Within r2SCAN meta-GGA, triclinic KAsO3 (P-1, #2) is found to have a volume of the conventional unit cell (Z = 6) of 528.0 Å³ and a volume per atom of 17.60 Å³.
tetragonal Ga2Co (P4/mmm, #123) was studied in vdW-DF3-opt2, where its volume of the conventional unit cell (3 atoms) equals 44.22 Å³.
Within DFT (PBE), rhombohedral Mg8As4Br3Cl (R-3m, #166) is found to have a volume of the conventional unit cell (hexagonal axes) of 1105 Å³ and a number of atoms in the cell of 48.
tetragonal NiRbF4 (P4/mbm, #127) was studied in r²SCAN+U, where its volume of the conventional unit cell (Z = 2) equals 168.7 Å³.
Within HISS, orthorhombic SnSr3BaGe3 (Pmm2, #25) is found to have a volume of the conventional unit cell of 251.7 Å³ and a number of formula units Z of 1.
orthorhombic MoW2Se9 (Cmmm, #65) was studied in PET-OMAD-S (machine-learned potential), where its volume of the conventional unit cell (Z = 2) equals 754.1 Å³ and its volume per atom equals 31.42 Å³.
monoclinic LaBa2SbO6 (C2/m, #12) was studied in PBEsol+D3, where its volume of the conventional unit cell (Z = 2) equals 318.7 Å³ and its volume per atom equals 15.93 Å³.
cubic RhAuRb2Cl6 (Fm-3m, #225) was studied in r²SCAN+rVV10, where its volume of the conventional unit cell (40 atoms) equals 988.0 Å³.
Within DFT-LDA, Rh2Sb (Fm-3m) is found to have a volume of the conventional unit cell (12 atoms) of 208.2 Å³ and a volume per atom of 17.35 Å³.
Within DFT (PBEsol), orthorhombic FeV3N (Cmcm, #63) is found to have a volume of the conventional unit cell (20 atoms) of 214.8 Å³ and a volume per atom of 10.74 Å³.
Within r2SCAN meta-GGA, orthorhombic HfAsTe (Immm, #71) is found to have a volume of the conventional unit cell (12 atoms) of 281.5 Å³ and a volume per atom of 23.46 Å³.
Sr2SeCl2 (P-3m1) was studied in r2SCAN meta-GGA, where its volume of the conventional unit cell (5 atoms) equals 148.1 Å³.
Within DFT (PBEsol), TiO2-II is found to have a volume of the conventional unit cell of 122.0 Å³, a number of atoms in the cell of 12 and a volume per atom of 10.17 Å³.
orthorhombic Co3FeY2Ce2Si4 (Cmm2, #35) was studied in r2SCAN meta-GGA, where its volume of the conventional unit cell equals 436.8 Å³ and its number of formula units Z equals 2.
Within HSE06 hybrid DFT, monoclinic PbCa2SrTe4 (P2/m, #10) is found to have a volume of the conventional unit cell (Z = 1) of 275.2 Å³ and a volume per atom of 34.40 Å³.
orthorhombic SiSn (Pmma, #51) was studied in GFN1-xTB (tight binding), where its volume of the conventional unit cell equals 107.5 Å³ and its number of formula units Z equals 2.